DFT results

IrLaPd (Imma, No. 74), +3% equibiaxial strain in (001)
functional: r2SCAN+SOC
D(E) averaged from about 0.2 eV below to about 0.2 eV above EF: 0.595 states/eV per atom